formula & space group & theory & unit cell volume (Z = 2) [Å³] \\
\hline
YAl$_{4}$N$_{5}$ & I4/m & LDA & 189.7 \\